Simulation summary

| Crystal | Space group | Theory | Absorption of a small sphere in water (400 to 700 nm) [μm²/μm³] | Absorption of a small sphere in water (700 to 1350 nm) [μm²/μm³] |
|---|---|---|---|---|
| Sc-Zr-Cu compound Sc3ZrCu2 | P4mm | r²SCAN | 22 | 6.0 |
| Zr6PtAs2 | P-62m | r²SCAN | 15 | 4.0 |
| Ca-Cu-Al compound CaCu3Al2 | P6/mmm | r²SCAN | 25 | 4.7 |
| Ho-Au-In compound HoAu2In | Fm-3m | r²SCAN | 29 | 2.8 |
| Ba-Ir-In compound BaIrIn2 | Cmcm | r²SCAN | 20 | 6.2 |
| Ir2La2Si2B | C2/m | r²SCAN | 14 | 5.8 |
| Zr-Nb compound ZrNb4 | C2/m | r²SCAN | 15 | 3.3 |
| Ca3Ge2Si2 | C2/m | r²SCAN | 13 | 6.5 |
| V-Cu-Zn compound VCuZn | I4mm | r²SCAN | 13 | 5.6 |
| La10Sb3Te3 | P-62m | r²SCAN+rVV10 | 20 | 8.4 |
| La2Ru2Si (lanthanum ruthenium silicide) | C2/c | r²SCAN | 12 | 4.1 |
| Tl3Se4H4 | P-1 | r²SCAN+rVV10 | 13 | 7.1 |
| Yb-Mo-Al compound YbMo2Al4 | I4/mmm | r²SCAN | 15 | 6.0 |
| Hf-Zr-Al compound HfZrAl2 | P4/mmm | r²SCAN | 15 | 7.1 |
| Sc-Ag compound ScAg8 | I4/mmm | r²SCAN | 21 | 3.7 |
| Yb-Mg-Bi compound YbMg2Bi2 | P-3m1 | r²SCAN+rVV10 | 3.9 | 2.2 |
| Hf-Au-Al compound Hf3Au4Al2 | C2/m | r²SCAN | 15 | 5.0 |
| YNiZnSi2 (yttrium nickel zinc silicide) | I-4m2 | r²SCAN | 14 | 5.2 |
| WPt8 | I4/mmm | r²SCAN | 8.3 | 2.6 |
| Cr4AuGaC2 (chromium gold gallium carbide) | P-6m2 | r²SCAN | 16 | 3.9 |
| LaZnSnH (lanthanum zinc tin hydride) | P4/nmm | r²SCAN | 11 | 4.3 |
| Te3Se | Im-3m | r²SCAN+rVV10 | 2.0 | 0.31 |
| Sc-Ni-Zn compound Sc3Ni7Zn2 | R-3m | r²SCAN | 18 | 3.5 |
| Sc2Ni21B6 (scandium nickel boride) | Fm-3m | r²SCAN | 17 | 4.9 |
| Ca5Bi3O | I4/mcm | r²SCAN+rVV10 | 7.3 | 3.4 |
| Zn-Al compound Zn8Al | I4/mmm | r²SCAN | 4.6 | 2.2 |
| Ta3IrAl2C (tantalum iridium aluminum carbide) | Fd-3m | r²SCAN | 14 | 4.9 |
| Ag-Au-Ga compound Ag2Au4Ga | Cmmm | r²SCAN | 23 | 2.6 |
| LaInGe2 (lanthanum indium germanide) | P4/mmm | r²SCAN | 15 | 2.8 |
| Pd3RhSe8 (palladium rhodium selenide) | R-3m | r²SCAN+rVV10 | 15 | 4.8 |
| IrSe2 | C2/m | r²SCAN | 8.2 | 3.3 |
| Ir5Sc2B2P | P4/mbm | r²SCAN | 11 | 5.0 |